Computed values

[BEEF-vdW against the same mixture relaxed again] HfCuSi2 (P4/nmm), compare: mixture: BEEF-vdW energy relative to the mixture of competing phases = 3 meV atom⁻¹